crystal; symmetry; functional; result
Ca-Lu-Ni compound CaLuNi; #59; r2SCAN meta-GGA; "volume of the conventional unit cell 313.6 Å³; number of formula units Z 4"
strontium cadmium bismuth antimonide (Sr4Cd2Bi3Sb); #8; r2SCAN meta-GGA; "cell volume V 705.0 Å³; number of atoms in the cell 20; volume per atom 35.25 Å³"